formula; symmetry; case; functional; remark; result
ScTaTi2P2; I4mm, No. 107; -; DFT (LDA); -; theoretical band gap 0.00 eV
CsCuRhCl6; C2; -; r2SCAN+rVV10 shifted to the HSE06 gap; -; "long-wavelength refractive index 1.87; ε_∞ 3.50; optical constant n at 589 nm 1.96; long-wavelength Δn 0.116; refractive-index anisotropy at 589 nm 0.173; direct-transition absorption onset at α = 1 × 10⁴ cm⁻¹ 2.48 eV"
Y3Ni4Si4; Immm, No. 71; -; DFT (r2SCAN); -; mean atomic volume 16.5 Å3/atom
Ba2Co(OH)6; P21/c, No. 14; -; r2SCAN+U; -; E(VB) − E(VB−1) in the spin channel of the valence-band maximum 0.01 eV
MgPd2Cu; P4/mmm; -; DFT (LDA); -; mean atomic volume 13.7 Å3/atom
Cs2MoF5; P4/mmm, No. 123; -; hybrid DFT (HSE06); not the ground state; maximum local spin moment 1.964 Bohr magnetons
Mn3Ru; Immm; -; DFT (r2SCAN); -; "3d orbital population per Mn atom (occupied states) 5.6; normalized first moment of the occupied Mn 3d projected density of states about E_F -3.27 eV; 4d orbital population per Ru atom (occupied states) 7.6; normalized first moment of the occupied Ru 4d projected density of states about E_F -2.44 eV"
ScTaSn; P4/nmm, No. 129; -; DFT (r2SCAN); -; "optical absorption per unit volume of a small spherical particle in water between 400 and 700 nm 15 μm²/μm³; optical absorption per unit volume of a small spherical particle in water between 700 and 1350 nm 4.3 μm²/μm³"
Y2Pd12As7; P-3, No. 147; -; DFT (r2SCAN); -; "EFG tensor eigenvalue V_zz for Y -0.80 ×10²¹ V/m²; EFG asymmetry parameter η at the Y site 0.00"
VMn5Si2; R-3m; -; DFT (r2SCAN); -; mean atomic volume 11.2 Å3/atom
Sr3Pd7Au2; R-3m, No. 166; -; DFT (r2SCAN); -; "Drude plasma energy ħΩ_p 2.84 eV; rms band velocity at the Fermi level 3.81 ×10⁵ m/s; product of resistivity and mean free path 25.2 ×10⁻¹⁶ Ω m²; lowest plasma frequency ω_p 2.70 eV; plasma frequency along the direction where it is highest 2.91 eV; ρλ along the most favorable axis 23.6 ×10⁻¹⁶ Ω m²"
YScAuAg; F-43m; neutral Sc vacancy, 32-atom cell; hybrid DFT (HSE06); -; DOS near E_F (about ±0.4 eV) 0.560 states/eV per atom
Sc3In2N5; Pnma; -; DFT (r2SCAN); -; magnetization M 0.00 μB/atom
Sc6Mg5Sn; Cmmm; -; DFT (r2SCAN); -; N(E_F) with SOC 0.73 per eV per atom
Mg2Ge0.371Si0.629; Fm-3m, No. 225; configurationally random alloy; DFT (r2SCAN); -; "average Mg–Ge nearest-neighbor distance 2.75 Å; average Mg–Si nearest-neighbor distance 2.75 Å"
(010)-oriented Ga3AlN2As2 surface; Cm, No. 8; 3.5 Å thick film; HISS+SOC; doubtful: this k-mesh is coarse for a metal; surface electron affinity χ 2.81 eV
La3BiO; Pm-3m, No. 221; -; the Boltzmann equation for a metal (on r2SCAN's electron-phonon coupling, with PBEsol's spin-orbit correction); -; "electron mean free path λ at 300 K (r2SCAN, with any SOC correction) 1.7 nm; resistivity due to electron-phonon scattering at 300 K 64.84 uOhm cm; 300 K resistivity of 8-nm-wide square nanowires from r2SCAN, corrected for spin-orbit interaction where applicable 73.6 uOhm cm; r2SCAN Drude scattering time τ of electrons at 300 K, including any SOC correction 3.0 fs; resistivity anisotropy ρ_max/ρ_min (r2SCAN, with any spin-orbit correction) 1.00; minimum over directions of the phonon-limited resistivity ρ at 300 K (r2SCAN, with SOC correction if any) 64.84 uOhm cm"
In2Al3Sb5; Cm; Sn substituting for In, 1 in 6; r2SCAN+SOC; doubtful: it includes the strain energy of another functional's geometry; ΔE_sub 1.25 eV
Ba4PdGa; C2/c, No. 15; -; DFT (r2SCAN); -; DOS(E_F) 0.55 per eV per atom
Zr3TaMn8; R3m, No. 160; ferromagnetically ordered; DFT-PBEsol; -; formation enthalpy -0.23 eV per atom
LaRu2B2; Fddd; -; DFT (r2SCAN); -; "lightness (L*) 77; CIELAB a* 0.00; CIE b* 4; CIELAB chroma C* 4"
GeSb2Te4; R3m; holes; r2SCAN + SOC; The undoped crystal's own electrons and holes change the coefficient by 10 μV/K or more up to 10¹⁹ per cm³ at 300 K, up to 10²⁰ at 600 K and up to 10²⁰ at 900 K, and the second set's often at heavier doping and lower temperature too. Those values hang on the overlap, and on giving electrons and holes the same relaxation time. r2SCAN can close a real gap. HSE06 gives these bands no gap; "Seebeck coefficient S at T = 900 K and doping concentration 1e+18 cm⁻³ 23 μV K⁻¹; Seebeck coefficient S at T = 900 K and doping concentration 1e+19 cm⁻³ 31 μV K⁻¹; Seebeck coefficient S at T = 900 K and doping concentration 1e+20 cm⁻³ 81 μV K⁻¹; Seebeck coefficient S at T = 900 K and doping concentration 1e+21 cm⁻³ 69 μV K⁻¹"
(110)-oriented W3P surface; I-42m, No. 121; outermost layer W, subsurface 2 W; DFT (r2SCAN); -; electron work function 4.18 eV
WNi2Rh3; Cmmm, No. 65; -; r2SCAN + SOC; -; net spin magnetization 0.25 T